Calculated properties

r²SCAN gives YAg$_{4}$Ga$_{2}$ (Cmmm, no. 65) a N(E$_{F}$) of 0.47 per eV per atom.
r2SCAN shifted to the HSE06 gap predicts that NaLi$_{8}$NSe$_{3}$ (Pm$\bar{3}$m, no. 221) has a n$_{∞}$ of 2.08, an optical permittivity ε$_{opt}$ of 4.33, a refractive index at 589 nm of 2.16, an Abbe no. of 18, an optical absorption edge at 1 μm⁻¹ (direct transitions only) of 3.74 eV and a calculated optical absorption onset relative to E$_{g}$ of 0.57 eV.
BEEF-vdW gives delafossite copper gallium oxide a ΔE$_{f}$ of -1.31 eV per atom.
r2SCAN+rVV10 predicts that trigonal TiSe$_{2}$(0001) on hexagonal GaS(0001) (remark: this method failed a lab check: work of separation) has an ideal work of separation (W$_{sep}$) of 0.292 J/m^2.
r²SCAN predicts that RhPt6Au (P4/mmm) has a volume per atom of 15.4 Å³/atom.
r²SCAN gives the (11-1) surface of HfGe2O6 (C2/c) (ending in O over Ge) an E − E$_{VBM}$ of occupied surface states of 0.68 eV and a directionally averaged tensile surface stress of 0.0 N/m.
r²SCAN predicts that Ca$_{2}$Au$_{6}$Ge$_{3}$ (P$\bar{6}$2m, no. 189) (remark: metallic, and in good metals electrons carry most of the heat) has a κ$_{e}$ at room temperature (Wiedemann–Franz, PBEsol+SOC) of 13 W/m·K, a B/G ratio of 4.70, a longitudinal sound velocity of 3.12 km/s, a speed of sound (transverse waves) of 1.27 km/s, an average sound velocity of 1.44 km/s, a Debye characteristic temperature of 156 K and a minimum lattice thermal conductivity of 0.42 W/m·K.
r²SCAN gives Nb$_{2}$NiSn (P4/mmm, no. 123) a ħω_p of 4.61 eV, a √⟨v_F²⟩ of 3.85 ×10⁵ m/s, a λ × ρ$_{0}$ of 9.94 ×10⁻¹⁶ Ω m², a minimum plasma energy ħω_p of 3.39 eV, a largest principal plasma frequency of 5.12 eV and a product of resistivity and electron mean free path along the most favourable axis of 8.06 ×10⁻¹⁶ Ω m².
r2SCAN+rVV10 predicts that Cs$_{4}$Zr$_{6}$BBr$_{17}$ (P$\bar{4}$2$_{1}$m, no. 113) has a ⟨q$_{Bader}$⟩(Cs) of 0.86 e, a ⟨q$_{Bader}$⟩(Zr) of 1.79 e, a ⟨q$_{Bader}$⟩(B) of -2.38 e and a ⟨q$_{Bader}$⟩(Br) of -0.69 e.
HSE06 gives a B–P defect pair (B$_{C}$–P$_{Si}$) in 4H-silicon carbide (P6$_{3}$mc, no. 186) a complex binding energy (isolated defects minus complex) for (B$_{C}$–P$_{Si}$)$^{+}$ from B$_{C}^{0}$ + P$_{Si}^{+}$ of 0.73 eV and a complex binding energy (isolated defects minus complex) for (B$_{C}$–P$_{Si}$)$^{0}$ from B$_{C}^{-}$ + P$_{Si}^{+}$ of 1.21 eV.
r²SCAN predicts that ordered Hf$_{2}$In$_{0.5}$Al$_{0.5}$C (P$\bar{3}$m1, no. 164) has a Fermi-level density of states g(E$_{F}$) in the presence of SOC of 0.26 per eV per atom.
r2SCAN+rVV10 and r2SCAN predicts that Cd4SeS3 (Pmn21) has an elastic stiffness C11 of 82.1 GPa, an elastic stiffness C12 of 53.1 GPa, an elastic stiffness C13 of 46.1 GPa, an elastic stiffness C22 of 82.0 GPa, an elastic stiffness C23 of 46.2 GPa and an elastic stiffness C33 of 91.5 GPa.
r²SCAN predicts that ScMn$_{6}$Sn$_{2}$Ge$_{4}$ (P6/mmm, no. 191) has a bulk modulus B$_{0}$ of 107 GPa.
r2SCAN+rVV10 predicts that La2YBi3 (Immm) has a modulus of rigidity of 32.0 GPa, an elastic modulus (E) of 80.4 GPa, a Poisson's ratio (μ) of 0.26, a ρ$_{calc}$ of 7.94 g/cm^3, a B of 55.0 GPa and a universal anisotropy index (5G_V/G$_{R}$ + K$_{V}$/K$_{R}$ − 6) of 1.5.
r²SCAN predicts that Sr5Ge3 (I4/mcm) (remark: has imaginary modes; without LO-TO splitting) has a highest phonon wavenumber at q = 0 (without LO–TO splitting) of 200 cm-1.
r²SCAN predicts that TiNiAu2 (Pmmn) has a magnitude of m$_{s}$(Ti) with SOC of 0.20 μB.